KZnInBr4 in P21/m by r2SCAN + spin-orbit coupling => valence spin splitting 0.00 meV, valence spin splitting coefficient α 0.00 eV Å, conduction spin splitting 0.00 meV, conduction spin splitting coefficient α 0.00 eV Å